Calculated properties

When RbKSc2S4 in P-6m2 is calculated with WC, the unit cell volume (8 atoms) is 182.7 Å³.
When hexagonal Ru2B3 (ruthenium boride) in P63/mmc is calculated with OFR2, the cell volume (10 atoms) is 93.44 Å³ and the volume per atom is 9.344 Å³.
When orthorhombic LiNi2FeO4 (lithium nickel iron oxide) in Cmmm is calculated with r²SCAN+U, the volume of the unit cell is 145.9 Å³ and the number of formula units Z is 2.
When rhombohedral Ti7C6 (titanium carbide) in R-3 is calculated with r²SCAN, the volume of the unit cell (hexagonal axes, 39 atoms) is 427.8 Å³.
We ran r²SCAN on hexagonal Hf2NS in P63/mmc and found that its conventional cell volume (Z = 2) is 114.7 Å³ and its volume per atom is 14.34 Å³.
When TiTa2SiC4 in P3m1 is calculated with HSE06, the volume of the unit cell is 102.0 Å³ and the number of atoms in the cell is 8.
When tetragonal intermetallic BaPd2Bi2 in P4/mmm is calculated with PBE, the unit cell volume is 141.5 Å³ and the number of atoms in the cell is 5.
When CuAl8W7O32 in C2 is calculated with r²SCAN+U, the volume of the unit cell (96 atoms) is 958.1 Å³.